Simulation summary

According to RPBE, the (11-20) surface plane of GeNi3Sn in P-6m2, #187 (slab: large) has an energy of hydrogen adsorption with the revised Perdew–Burke–Ernzerhof (RPBE) functional of -0.48 eV, an energy of chlorine adsorption with the revised Perdew–Burke–Ernzerhof (RPBE) functional of -0.98 eV and a RPBE adsorption energy of H relative to that of Cl of 0.50 eV.
According to RPBE, the (101) surface plane of ThZn12 in I4/mmm, #139 (remark: relaxed again to a volume 8% larger than its try's) has an energy of hydrogen adsorption with the revised Perdew–Burke–Ernzerhof (RPBE) functional of 0.01 eV.
According to RPBE, the (2-1-14) surface plane of Ba21F12OS8Se6 in P-31m, #162 has an energy of hydrogen adsorption with the revised Perdew–Burke–Ernzerhof (RPBE) functional of 0.36 eV.
According to RPBE, the (10-10) surface plane of NSb3Zr5 in P63/mcm, #193 (slab: large) has an energy of hydrogen adsorption with the revised Perdew–Burke–Ernzerhof (RPBE) functional of -0.73 eV.
According to RPBE, the (121) surface of Nd3Mg4Ga4 in Immm has an energy of hydrogen adsorption with the revised Perdew–Burke–Ernzerhof (RPBE) functional of -0.42 eV.
According to RPBE, the (211) surface plane of beta-W-type InNb3 has an energy of hydrogen adsorption with the revised Perdew–Burke–Ernzerhof (RPBE) functional of -0.93 eV, an energy of sulfur adsorption with the revised Perdew–Burke–Ernzerhof (RPBE) functional of -3.21 eV and a RPBE adsorption energy of H relative to that of S of 2.28 eV.
According to RPBE, C5TaTi5 in Cm, #8 (slab: large) has an energy of hydrogen adsorption with the revised Perdew–Burke–Ernzerhof (RPBE) functional of -0.92 eV, an energy of nitrogen adsorption with the revised Perdew–Burke–Ernzerhof (RPBE) functional of -2.57 eV and a RPBE adsorption energy of H relative to that of N of 1.644 eV.